Mg5Cu (space group P-62m), (10-10) surface, 9.2 Å film by TM -> work function Φ 3.53 eV